Formula	Space group	Case	Theory	Remark	Result
zircon-type ScVO4	I41/amd	-	HSE06+BSE	-	binding energy of the lowest zero-momentum exciton 0.768 eV; refractive index n at 589 nm with electron-hole interaction 2.256
Ag2Au3S3	#5	-	r2SCAN+rVV10	-	product of resistivity and electron mean free path along the least favourable axis 67.5 ×10⁻¹⁶ Ω m²
CuSn2TeS3	#166	-	r2SCAN+rVV10	-	in-plane (ab) hole effective mass 3.0 m_e; m_h* (∥ c) 0.42 m_e
orthorhombic perovskite LaTmO3	-	Zr on the Tm site	r2SCAN with HSE06 band edges	-	ZPL for capture of a valence-band hole (initial charge state 0) 5.26 eV; Franck–Condon relaxation energy on hole trapping by the 0 charge state 0.96 eV; average vibrational quantum for hole capture by a center of charge 0 63 meV; lower bound on the Huang–Rhys factor S for hole capture in charge state 0 15.4; classical NMP hole-capture barrier (initial charge state 0) 4.78 eV; PL peak position for radiative hole capture by the 0 charge state 4.29 eV
Hf2Ni9Al	#123	neutral vacant Ni site (site 4 of 4), 48-atom cell	r2SCAN+rVV10	-	N(E) within ~0.4 eV of E_F 0.633 states/eV per atom
AuRhSe2	#166	-	PET-OMat-S (machine-learned potential)	-	frequency of the lowest Γ-point optical mode (negative values denote imaginary frequencies) 57.99 cm^-1
CsMnSb	#129	-	SCAN	-	cell volume per atom 34 Å³/atom
BeFe2O4	Pnma	(121) surface	r2SCAN+U	-	surface ionization energy 6.5 eV
TiRh2Al3	P4/mmm	-	HSE	-	frequency of the lowest Γ-point optical mode (negative values denote imaginary frequencies) 117.4 cm^-1
HfZr2P2	#127	-	r²SCAN	-	product of resistivity and electron mean free path along the least favourable axis 29.6 ×10⁻¹⁶ Ω m²
Cu2CdO3	#59	-	r2SCAN+U	-	average atomic basin volume of copper from Bader analysis 10.6 Å³; average atomic basin volume of cadmium from Bader analysis 14.1 Å³; average atomic basin volume of oxygen from Bader analysis 11.7 Å³
ZrNb3C2N2	#123	-	r²SCAN	-	N(E) within ~0.2 eV of E_F 0.396 states/eV per atom
Ca3Mg2Al4Si4P2	#12	-	r2SCAN with the gap of HSE06, with independent particles	-	imaginary part of the film's refractive index at 365 nm 2.48; optical constant n of the film at a wavelength of 365 nm 4.01
K2MoCrAs2	#174	double counting: fixed, bands: r2scan, kelvin: 600	r2SCAN+DMFT at 600 K with a fixed double counting, paramagnetic	-	E_g (DMFT, paramagnetic) 0.0 eV; maximum single-axis long-lived local moment of the paramagnetic phase from DMFT 2.84 μ_B; largest DMFT instantaneous on-site magnetic moment (z component) 3.21 μ_B
ScTiAu4Al2	#123	-	r²SCAN	-	ε_2 at 3 eV excluding the intraband (Drude) term 14; ε_2 at 5 eV excluding the intraband (Drude) term 7.7
K2TlWBr8	#2	-	r2SCAN+U+rVV10	-	net spin moment 0.1 Bohr magnetons per atom
TiGeO4	#88	-	HSE06+BSE	-	binding energy of the lowest zero-momentum exciton 0.440 eV; optical gap (lowest bright exciton) 3.878 eV; refractive index n at 589 nm with electron-hole interaction 2.515
MnFe4SiB2	#140	at 600 K	r²SCAN	-	median mean free path of heat-carrying phonons 21 nm; median group velocity v_g of the heat carriers 3.7 km/s; median τ_ph (heat carriers) 6.0 ps
GdYAg2O4	#164	-	r²SCAN	-	V_zz at the Ag nucleus -20.8 ×10²¹ V/m²; EFG asymmetry parameter η at the Ag site 0.00; V_zz at the Gd nucleus 22.6 ×10²¹ V/m²; EFG asymmetry parameter η at the Gd site 0.00; absolute value of eQV_zz/h at the gadolinium nucleus 694 MHz; highest nuclear quadrupole resonance frequency of gadolinium 347 MHz
MnGa2PuO8	#65	-	r²SCAN	-	effective valence band density of states (300 K) 5.4e+19 per cm³; valence-band separation E_v1 − E_v2 within the VBM spin channel 0.16 eV; absolute energy difference between the majority- and minority-spin VBMs 0.45 eV
BaPtTeS6	#163	-	DFT-LDA	doubtful: it includes the strain energy of another functional's geometry	ΔE relative to the P312 configuration 0.318 meV/atom
In(101)/NbAs2(20-1) stack, fit 4	-	-	r2SCAN+rVV10	-	work of separation per unit area 1.37 J/m^2; shortest interatomic distance across the interface 2.73 Å; contact potential difference Φ(film) − Φ(substrate) -1.18 eV
YAlS3	#40	-	r2SCAN+rVV10	-	energy above the hull (EAH) 65 meV/atom; cohesive energy (E_coh) 5.26 eV per atom; calculated density 2.78 g/cc
Ti2CrIr	#123	-	GGA-PBEsol	-	N(E) within ~0.4 eV of E_F 0.825 states/eV per atom